{"formula": "Cl2 Cs2 I4 Ta1", "sg": "#12", "xc": "r²SCAN+rVV10", "net spin moment [μB per atom]": 0.00}
{"formula": "Fe2 Si2 Y1", "sg": "#139", "xc": "SevenNet-l3i5 (machine-learned potential)", "V/N [Å3/atom]": 15.0}
{"formula": "Cu2SiO4", "sg": "I-42d", "xc": "rMS-RPBEl", "near-Fermi-level density of states (DOS, window half-width ≈ 0.4 eV) [states/eV per atom]": 0.409, "DOS spin polarization near E_F [%]": -70.53, "maximum spin magnetic moment on a single atom [μ_B]": 0.686}
{"formula": "Ga1 In1 S5 Sr2", "sg": "#36", "xc": "r²SCAN shifted to the HSE06 gap", "direct-transition absorption onset at α = 1 × 10⁴ cm⁻¹ [eV]": 3.12, "theoretical onset energy in excess of the band gap E_g [eV]": 0.28, "direct-transition absorption onset at α = 10 × 10⁴ cm⁻¹ [eV]": 3.77, "coefficient of direct absorption for 589 nm light [per μm]": 0.00, "ideal solar cell efficiency for a 0.5 μm thick absorber with direct absorption only [%]": 3.5}
{"formula": "La1 O6 Sr1 Ti2", "sg": "#121", "xc": "r²SCAN-L", "near-Fermi-level density of states (DOS, window half-width ≈ 0.2 eV) [states/eV per atom]": 0.303}
{"formula": "Ag5 In1", "sg": "#65", "xc": "r²SCAN", "imaginary part of the interband dielectric function at 3 eV": 4.4, "imaginary part of the interband dielectric function at 5 eV": 3.3}
{"formula": "Bi1 In3 S4", "sg": "#9", "case": "hydrogen at an interstitial site (H(i))", "xc": "r²SCAN+rVV10 with HSE06 band edges", "(+1/0) level relative to the valence band maximum [eV]": 1.19, "(+1/0) level's depth below the conduction band minimum [eV]": 0.01}
{"formula": "V3AsN", "sg": "Cmcm", "xc": "GGA-PBEsol", "crystal density [g/cm³]": 6.94, "decomposition energy (negative if stable) [meV per atom]": 25, "DOS at E_F [per eV per atom]": 0.92}
{"formula": "Cr3 Ti2 W1", "sg": "#123", "xc": "vdW-DF-cx", "remark": "doubtful: it includes the strain energy of another functional's geometry", "formation enthalpy [eV atom⁻¹]": 0.06}
{"formula": "La2Rh3AlSi4", "sg": "P-4m2", "xc": "r²SCAN", "L*": 73, "CIE a*": -1, "b* value": 2, "CIE 1976 a,b chroma": 2}
{"formula": "orthorhombic MgGeN2", "sg": "#33", "xc": "r²SCAN", "remark": "signs depend on the cell's orientation", "piezo coefficient d15 [pC/N]": -5.3, "piezo coefficient d24 [pC/N]": -3.1, "piezo coefficient d31 [pC/N]": -1.7, "piezo coefficient d32 [pC/N]": -3.8, "piezo coefficient d33 [pC/N]": 6.1}
{"formula": "C3 N1 Re6 W1", "sg": "#186", "xc": "r²SCAN", "modulus of rigidity (G) [GPa]": 260, "Young's modulus (Y) [GPa]": 647}
{"formula": "Am4S7", "sg": "P-42m", "xc": "r²SCAN", "net spin moment [μB per atom]": 2.20}
{"formula": "As1 Cu1 S1 Si1", "sg": "#160", "case": "(11-20) slab, top layer As1 Cu1 S1 Si1, then As1 Cu1 S1 Si1, from the bulk band edges", "xc": "HSE", "surface EA [eV]": 4.14}
{"formula": "Ga2 S2 Te2 Zn1", "sg": "#1", "xc": "r²SCAN and r²SCAN+rVV10", "refractive index for light polarized at θ = 84° from z and φ = −178° from x": 2.633, "refractive index for light polarized at θ = 56° from z and φ = 87° from x": 2.704, "refractive index for light polarized at θ = 35° from z and φ = −80° from x": 2.824}
{"formula": "Fe4 Se1 Te3", "sg": "#35", "xc": "r²SCAN+rVV10", "density-of-states mass m_d* for holes [m₀]": 1.5, "effective density of states at the valence band edge at 300 K [cm⁻³]": 4.8e+19, "splitting between the top valence band and the next same-spin band [eV]": 0.20}
{"formula": "Fe1 Ta3 Zr2", "sg": "#166", "xc": "r²SCAN", "formation enthalpy [eV atom⁻¹]": -0.04}
{"formula": "Ba1 Cd1 F7 Sc1", "sg": "#63", "xc": "r²SCAN", "shortest Sc–F distance [Å]": 2.02, "shortest Cd–F distance [Å]": 2.30, "shortest Ba–F distance [Å]": 2.76}
{"formula": "Zn8Be23GeTe32", "sg": "P-42m", "xc": "r²SCANh", "formation enthalpy [eV atom⁻¹]": -0.48}
{"formula": "Bi2 N1 Y4", "sg": "#139", "xc": "r²SCAN+rVV10", "Fermi-level density of states g(E_F) in the presence of SOC [per eV per atom]": 0.70}
{"formula": "MgSn3Zn2O6", "sg": "Cm", "case": "neutral Sn vacancy (site 1 of 3), 24-atom cell", "xc": "r²SCAN+D3(BJ)", "mean outward relaxation of the nearest neighbours around the defect [Å]": 0.303, "maximum displacement of a host atom from its unrelaxed position [Å]": 1.053}
{"formula": "Mn2Co3Tl", "sg": "Cmmm", "case": "on the lattice of Mn2Co3Al", "xc": "AM05", "near-Fermi-level density of states (DOS, window half-width ≈ 0.2 eV) [states/eV per atom]": 0.625, "DOS spin polarization near E_F [%]": 58.53, "maximum spin magnetic moment on a single atom [μ_B]": 2.715}
{"formula": "Ca2 Li1 N1 Se1", "sg": "#123", "case": "carbon substitutional on nitrogen (CN), substituted fraction x = 1/8", "xc": "r²SCAN", "a-axis lattice constant [Å]": 4.810, "unit-cell parameter c [Å]": 4.025, "avg. dopant–NN distance (2 neighbors) [Å]": 2.101, "relative change in volume per atom [%]": 1.041}
{"formula": "I3 In1 Zn1", "sg": "#12", "xc": "TM", "remark": "doubtful: it includes the strain energy of another functional's geometry", "formation enthalpy [eV atom⁻¹]": -0.64}